Simulation summary

compound; space group; case; method; remark; result
orthorhombic ZnSnN2; Pna2_1; Li atom occupying a Zn lattice site; a hydrogen-like model (on r2SCAN's band mass); a hydrogen-like estimate; "defect's acceptor level, above the valence-band top 0.05 eV; defect's deepest level, from the nearer band edge 0.05 eV"
HfSeS on BiITe; -; -; r2SCAN+rVV10 with HSE06 band edges; this method failed a lab check: barrier for holes; hole barrier from the lower sheet into the upper 0.335 eV
ordered KBr0.625Cl0.375; R-3m; -; r2SCAN+rVV10 shifted to the HSE06 gap; -; "refractive index at long wavelengths 1.59; electronic permittivity 2.52; refractive index at 589 nm 1.61; birefringence at long wavelengths 0.001; birefringence at 589 nm 0.001; Abbe number 42"
Lu4Zr2MnCo9Si2; P-3m1; double counting: fixed, bands: pbesol, kelvin: 600; PBEsol+DMFT at 600 K with a fixed double counting; -; magnetic ions' share of the states at the poorer edge of the gap by DMFT, taken as 0 if there is no gap or a wide band sets it 0.00 %
Li2CaPbCl6; R3; -; DFT-r2SCAN; -; formation energy -2.0 eV per atom
La2MnCoSi6; Amm2; -; r2SCAN+SOC; -; volume 17 Å³ per atom
TaV2Sb; P4_2/mmc; -; DFT-r2SCAN; -; "colour CIELAB (L*) 82; colour CIELAB (a*) 0.00; colour CIELAB (b*) 2; colour CIELAB (C*) 2"
Ba4BiInO8; Cmmm; free carriers (electrons); r2SCAN + SOC; -; "highest power factor over relaxation time (300 K) 3.0 ×10¹⁰ W/(m K² s); highest power factor over relaxation time (600 K) 8.0 ×10¹⁰ W/(m K² s); highest power factor over relaxation time (900 K) 14 ×10¹⁰ W/(m K² s)"